Computed values

Calculations on Ru₂La₁₀Br₁₅ (P1̄) with r2SCAN+rVV10 yield a theoretical least direct gap of 0.38 eV.

Calculations on Ir₄BaSe₈ (C2/m) with r2SCAN meta-GGA yield a bulk over shear modulus of 1.96, a longitudinal sound speed of 4.24 km/s, a transverse sound speed of 2.34 km/s, a mean sound speed of 2.60 km/s, a Debye temperature of 279 K and a minimum lattice thermal conductivity of 0.64 W/(m K).

Calculations on the Er₃Si₅/Si (100) interface, with Mo segregated at the interface with r2SCAN meta-GGA yield an interface energy of 0.88 J/m².

With r2SCAN + SOC, we obtain for n-type carriers in Al₂SbAs (P4̄m2) a Seebeck coefficient at 600 K (doping 1e+18 per cm³) of -401 μV/K, a Seebeck coefficient at 600 K (doping 1e+19 per cm³) of -218 μV/K and a Seebeck coefficient at 600 K (doping 1e+20 per cm³) of -108 μV/K.

With r2SCAN meta-GGA, we obtain for Ga₃CuIr₄La₂ (P4̄m2) a volume of 19 Å³/atom.

Calculations on Rh₄CaSb₂ (P4₂/mnm) with r2SCAN meta-GGA yield a states at the Fermi level per eV per atom of its element (Ca 3d) of 0.20, a states at the Fermi level per eV per atom of its element (Rh 4d) of 0.79, a states at the Fermi level per eV per atom of its element (Sb 5s) of 0.052 and a states at the Fermi level per eV per atom of its element (Sb 5p) of 0.23.

With r2SCAN meta-GGA, we obtain for La3IrZn (Fmmm) a states at the Fermi level per eV per atom of its element (La 5d) of 0.89, a states at the Fermi level per eV per atom of its element (La 4f) of 0.11, a states at the Fermi level per eV per atom of its element (Ir 5d) of 0.39 and a states at the Fermi level per eV per atom of its element (Zn 3d) of 0.013.

With r2SCAN meta-GGA, we obtain for GaNiIr₂ (Fm3̄m) a colour CIELAB (L*) of 81, a colour CIELAB (a*) of -1, a colour CIELAB (b*) of 1 and a colour CIELAB (C*) of 1.

With r2SCAN+rVV10 with HSE06 band edges, we obtain for trigonal Co₂AlSi₂ (112̄0) deposited on cubic MgO (100), lattice match 2 (remark: this method failed a lab check: a barrier's change between two metals on one substrate) an electron barrier of 3.93 eV and a hole barrier of 2.76 eV.

Calculations on AcCu3 (Pnma) with r2SCAN+rVV10 yield a bulk modulus of 81 GPa.

Calculations on W₄NiS₈ (P6₃mc) with HSE06 hybrid DFT yield a theoretical band gap of 0.7 eV.

Calculations on Rh (111) bonded to β-gallia-type Al₂O₃ (100) with r2SCAN+rVV10 with HSE06 band edges yield an electron barrier of 3.08 eV.

Calculations on Ag₂Mg₄Y (Cmmm) with r2SCAN meta-GGA yield a width of hyperbolic range of 0.00 eV and a mean interband ε2 from 800 to 2500 nm of 27.

With r2SCAN meta-GGA, we obtain for TiZrO₄ (P2₁2₁2) a nearest neighbours (Ti–O) of 1.89 Å and a nearest neighbours (Zr–O) of 2.03 Å.

With r2SCAN meta-GGA, we obtain for Mg₄Y₃La (P4/mmm) a magnetisation of 0.007 T and a spin polarisation at Fermi level of -6 %.

Calculations on the neutral point defect V_Ge (next to 5 Ge, 2 Mo and 3 Ti) in Mo₂TiGe₆ (C222) (36-atom cell) with HSE06 hybrid DFT yield a density of states within about 0.4 eV of the Fermi level of 0.295 states/eV per atom.

Calculations on Y₃CTe (Cmcm) with r2SCAN meta-GGA yield a volume of 24 Å³/atom.

Calculations on Al₅Ag₃ (C2/m) with r2SCAN meta-GGA yield an elastic constant (C46) of -12.2 GPa.

Calculations on the point defect Re_Al in amorphous O-Al (40 at.% Al, balance O) (mean over sites) with r2SCAN meta-GGA (remark: the same calculation in HSE06 failed its lab check; a learned potential made the glass) yield a transition level above valence band (+3/+2) of 0.11 eV, a transition level above valence band (+2/+1) of 1.15 eV, a transition level above valence band (+1/0) of 2.74 eV and a transition level above valence band (0/-1) of 3.53 eV.

Calculations on Tl2GaBr3 (Immm) with r2SCAN+rVV10 yield a formation energy of -0.8 eV/atom.

Calculations on Ti5In2Sb (I4/mmm) with r2SCAN meta-GGA yield a states at Fermi level with spin-orbit coupling of 0.80 per eV per atom.

Calculations on La2Br5 (P21/m) (at 600 K) with r2SCAN+rVV10 yield a cubic forces at classical thermal displacements percent of harmonic of 28, a four phonon percent of heat carrying phonons scattering of 13 and a tunnelling percent of conductivity of 21.

With r2SCAN meta-GGA, we obtain for Ni4In3Ga2 (C2/m) a resistivity times mean free path along worst axis of 18.9 ×10⁻¹⁶ Ω m².

With r2SCAN+rVV10, we obtain for Na₅SbS₄Cl₂ (Amm2) a theoretical band gap of 2.6 eV.

Calculations on the point defect V_C in C₇H₁₀Al₃FNO₁₂P₃ (P1̄) (site 2i at 0.08 0.24 0.3, in equilibrium with the phases into which the crystal would decompose) with r2SCAN+rVV10 with HSE06 band edges (remark: further charges may be stable) yield a formation energy with Fermi level at valence band top (charge 0) of 0.43 eV and a formation energy with Fermi level at valence band top (charge -1) of 6.08 eV.

Calculations on interstitial Bi in Bi3TaO7 (P-1) (in the growth that favours it most) with r2SCAN with HSE06 band edges (remark: further charges may be stable) yield a formation energy with Fermi level in mid gap of 2.30 eV.

With r2SCAN+rVV10, we obtain for amorphous aluminum yttrium silicon boron oxynitride (Y/(Al+Y+Si+B) = 0.26, Si/(Al+Y+Si+B) = 0.14, B/(Al+Y+Si+B) = 0.13, N/(N+O) = 0.32) (remark: a learned potential made the glass) a longitudinal speed of sound of 6.68 km/s and a transverse speed of sound of 3.66 km/s.

With r2SCAN meta-GGA, we obtain for GaFeMn (P6₃/mmc) a largest atomic moment of 3.49 μB, a magnetisation of 1.746 T, a size of the spin polarisation at Fermi level of 70 % and a lead of parallel spins over the best other order of 29 meV per magnetic atom.

With DFT (PBEsol), we obtain for Cd3SnSe4 (Pm-3m) a formation energy of -0.5 eV/atom.

With MVS, we obtain for Cu₄Cd₂S₃Se₃ (P3m1) a density of states within about 0.4 eV of the Fermi level of 0.718 states/eV per atom.

Calculations on SiC (110) [F4̄3m] on top of tetragonal GeO₂ (110) with r2SCAN+rVV10 yield a work of separation of 1.05 J/m², a shortest distance across of 1.75 Å and an interface dipole of -0.65 eV.

With r2SCAN meta-GGA, we obtain for InAgLi₂ (F4̄3m) a theoretical band gap of 0.0 eV.